{"compound": "Pt5Cu", "space_group": "P-6m2", "method": "DFT-PBEsol", "average DOS within approximately ±0.2 eV of the Fermi level [states/eV per atom]": 1.314}
{"compound": "palladium platinum selenide PdPt3Se8", "space_group": "No. 166", "system": "holes in the valence band", "method": "r2SCAN with spin–orbit coupling", "remark": "The undoped crystal's own electrons and holes change the coefficient by 10 μV/K or more up to 10²⁰ per cm³ at 300 K, up to 10²⁰ at 600 K and up to 10²¹ at 900 K, and the second set's often at heavier doping and lower temperature too. Those values, of which some even have their sign reversed, hang on the overlap, and on giving electrons and holes the same relaxation time. r2SCAN can close a real gap. HSE06 gives these bands a gap of 0.06 eV", "Seebeck coefficient α for a doping density of 1e+18/cm³ at 300 K [μV K⁻¹]": -22, "Seebeck coefficient α for a doping density of 1e+19/cm³ at 300 K [μV K⁻¹]": -18, "Seebeck coefficient α for a doping density of 1e+20/cm³ at 300 K [μV K⁻¹]": 19, "Seebeck coefficient α for a doping density of 1e+21/cm³ at 300 K [μV K⁻¹]": 46}
{"compound": "Sc-Pt-Cu-Sn compound ScPtCuSn", "space_group": "No. 216", "method": "DFT-r2SCAN", "remark": "metallic, and in good metals electrons carry most of the heat", "ratio of bulk modulus to shear modulus": 5.11, "longitudinal sound velocity [km/s]": 4.09, "S-wave velocity VS [km/s]": 1.61, "mean sound velocity vm [km/s]": 1.83, "Debye temperature [K]": 212, "minimum lattice contribution to the thermal conductivity [W m-1 K-1]": 0.62}
{"compound": "copper indium zirconium telluride CuInZrTe3", "space_group": "No. 63", "method": "r2SCAN+rVV10", "formation enthalpy [eV/atom]": -0.6}
{"compound": "Ag2Cr2GeS6", "space_group": "No. 12", "method": "DFT-r2SCAN", "E_hull [meV per atom]": 38, "cohesive energy (E_coh) [eV/atom]": 3.73, "density [g/cm³]": 4.26}
{"compound": "neodymium oxysulphide", "space_group": "No. 164", "system": "holes in the valence band", "method": "r2SCAN with spin–orbit coupling", "Seebeck coefficient α for a doping density of 1e+18/cm³ at 900 K [μV K⁻¹]": 738, "Seebeck coefficient α for a doping density of 1e+19/cm³ at 900 K [μV K⁻¹]": 540, "Seebeck coefficient α for a doping density of 1e+20/cm³ at 900 K [μV K⁻¹]": 344, "Seebeck coefficient α for a doping density of 1e+21/cm³ at 900 K [μV K⁻¹]": 163}
{"compound": "Sr6Ca2Mn3Fe5O24", "space_group": "P2", "method": "DFT-HSE06", "largest unsigned sphere-projected magnetic moment among iron sites [μ_B]": 3.57, "largest unsigned sphere-projected magnetic moment among manganese sites [μ_B]": 2.76}
{"compound": "Zn-Rh compound ZnRh7", "space_group": "No. 225", "method": "DFT-r2SCAN", "vL (polycrystal) [km/s]": 6.050, "isotropic aggregate VS [km/s]": 3.345, "Debye temperature from elastic wave velocities [K]": 464.2}